Formula, Symmetry, Case, Method, Remark, Calculated band gap [eV]
AgMnF4·4H2O, P21/m, -, DFT-HSE06, -, 1.79
Mg2Zn3S4Se, R3m, -, N12-SX, -, 3.04
tetragonal V₄PbO₉, P4/n, -, r²SCAN+U, -, 2.23
(Ba₀.₁₂₅Sr₀.₈₇₅)₂SiO₄, Pnma, disordered solid solution, DFT-HSE06, "The cell didn't keep the structure that is given, since the atoms of one kind of site moved 0.35 Å together, so its values are those of a distorted form", 6.32
PdMgF6, R-3, -, DFT-PBEsol, -, 1.93
rhombohedral InScTl₂O₆, R3, -, DFT-HSE06, -, 2.10
tetragonal AlGaTi₂, P4/mmm, -, DFT-r2SCAN, -, 0.00
triclinic PdCu₂LiCl₆, P1, -, DFT-HSE06, -, 0.75
Cs2CeSc2Se6, C2/m, -, r²SCAN+rVV10, -, 1.06
orthorhombic AsNiO₃, Pnma, -, DFT-r2SCAN, not the ground state, 0.00
Co2Se3, R-3c, "(0001) surface, 5.2 Å film", DFT-r2SCAN, -, 0.00
KOH, P21/c, -, HSE06+D3, -, 5.83